{"compound": "orthorhombic phosphoryl tribromide", "space_group": "No. 62", "method": "r²SCAN+rVV10", "average volume of phosphorus atoms by Bader partitioning [Å^3]": 8.5, "average volume of oxygen atoms by Bader partitioning [Å^3]": 19.0, "average volume of bromine atoms by Bader partitioning [Å^3]": 36.2}
{"compound": "monoclinic CaRbPS4", "space_group": "No. 11", "method": "r²SCAN+rVV10", "average volume of rubidium atoms by Bader partitioning [Å^3]": 27.9, "average volume of calcium atoms by Bader partitioning [Å^3]": 13.6, "average volume of phosphorus atoms by Bader partitioning [Å^3]": 9.8, "average volume of sulfur atoms by Bader partitioning [Å^3]": 31.5}
{"compound": "orthorhombic Y2Pt5Ga4 intermetallic", "space_group": "No. 69", "method": "r2SCAN meta-GGA", "average volume of yttrium atoms by Bader partitioning [Å^3]": 16.1, "average volume of platinum atoms by Bader partitioning [Å^3]": 22.9, "average volume of gallium atoms by Bader partitioning [Å^3]": 13.9}
{"compound": "tetragonal MgRuSn intermetallic", "space_group": "No. 129", "method": "r2SCAN meta-GGA", "average volume of magnesium atoms by Bader partitioning [Å^3]": 6.7, "average volume of ruthenium atoms by Bader partitioning [Å^3]": 22.3, "average volume of tin atoms by Bader partitioning [Å^3]": 30.6}
{"compound": "tetragonal CaAg5In intermetallic", "space_group": "No. 119", "method": "r2SCAN meta-GGA", "average volume of calcium atoms by Bader partitioning [Å^3]": 14.6, "average volume of silver atoms by Bader partitioning [Å^3]": 21.4, "average volume of indium atoms by Bader partitioning [Å^3]": 19.6}
{"compound": "trigonal niobium molybdenum gallium carbide NbMoGaC", "space_group": "No. 164", "method": "r2SCAN meta-GGA", "average volume of niobium atoms by Bader partitioning [Å^3]": 13.6, "average volume of molybdenum atoms by Bader partitioning [Å^3]": 14.0, "average volume of gallium atoms by Bader partitioning [Å^3]": 17.7, "average volume of carbon atoms by Bader partitioning [Å^3]": 10.1}
{"compound": "monoclinic ZnY4Se2S", "space_group": "No. 10", "method": "r2SCAN meta-GGA", "average volume of yttrium atoms by Bader partitioning [Å^3]": 16.3, "average volume of zinc atoms by Bader partitioning [Å^3]": 31.7, "average volume of selenium atoms by Bader partitioning [Å^3]": 31.8, "average volume of sulfur atoms by Bader partitioning [Å^3]": 28.4}
{"compound": "Sr2MgIn", "space_group": "P4/mmm", "method": "r2SCAN meta-GGA", "average volume of strontium atoms by Bader partitioning [Å^3]": 23.4, "average volume of magnesium atoms by Bader partitioning [Å^3]": 39.4, "average volume of indium atoms by Bader partitioning [Å^3]": 51.8}
{"compound": "SrCoCmO4", "space_group": "I4mm", "method": "r²SCAN+U", "average volume of strontium atoms by Bader partitioning [Å^3]": 15.2, "average volume of cobalt atoms by Bader partitioning [Å^3]": 7.0, "⟨V_Bader⟩(Cm) [Å^3]": 16.8, "average volume of oxygen atoms by Bader partitioning [Å^3]": 11.8}
{"compound": "trigonal La2Rh3PtIn2 intermetallic", "space_group": "No. 156", "method": "r2SCAN meta-GGA", "average volume of lanthanum atoms by Bader partitioning [Å^3]": 21.0, "average volume of rhodium atoms by Bader partitioning [Å^3]": 21.3, "average volume of platinum atoms by Bader partitioning [Å^3]": 24.4, "average volume of indium atoms by Bader partitioning [Å^3]": 19.7}
{"compound": "monoclinic thallium zinc vanadium fluoride Tl2ZnV3F12", "space_group": "No. 12", "method": "r²SCAN+U", "average volume of thallium atoms by Bader partitioning [Å^3]": 34.9, "average volume of zinc atoms by Bader partitioning [Å^3]": 8.4, "average volume of vanadium atoms by Bader partitioning [Å^3]": 8.4, "average volume of fluorine atoms by Bader partitioning [Å^3]": 14.7}
{"compound": "CaGe3Se4", "space_group": "Pm", "method": "r²SCAN+rVV10", "average volume of calcium atoms by Bader partitioning [Å^3]": 13.7, "average volume of germanium atoms by Bader partitioning [Å^3]": 19.6, "average volume of selenium atoms by Bader partitioning [Å^3]": 30.1}
{"compound": "rhombohedral cesium potassium molybdenum fluoride Cs2KMo3F12", "space_group": "No. 166", "method": "r²SCAN+U", "average volume of cesium atoms by Bader partitioning [Å^3]": 39.5, "average volume of potassium atoms by Bader partitioning [Å^3]": 19.8, "average volume of molybdenum atoms by Bader partitioning [Å^3]": 13.0, "average volume of fluorine atoms by Bader partitioning [Å^3]": 16.6}
{"compound": "monoclinic sodium aluminum oxide Na17Al5O16", "space_group": "No. 8", "method": "r2SCAN meta-GGA", "average volume of sodium atoms by Bader partitioning [Å^3]": 9.1, "average volume of aluminum atoms by Bader partitioning [Å^3]": 3.5, "average volume of oxygen atoms by Bader partitioning [Å^3]": 20.7}
{"compound": "monoclinic rubidium gold chloride Rb6Au5Cl", "space_group": "No. 12", "method": "r2SCAN meta-GGA", "average volume of rubidium atoms by Bader partitioning [Å^3]": 29.9, "average volume of gold atoms by Bader partitioning [Å^3]": 53.6, "average volume of chlorine atoms by Bader partitioning [Å^3]": 42.3}
{"compound": "orthorhombic Y3Pd4In4 intermetallic", "space_group": "No. 71", "method": "r2SCAN meta-GGA", "average volume of yttrium atoms by Bader partitioning [Å^3]": 16.6, "average volume of palladium atoms by Bader partitioning [Å^3]": 25.1, "average volume of indium atoms by Bader partitioning [Å^3]": 22.2}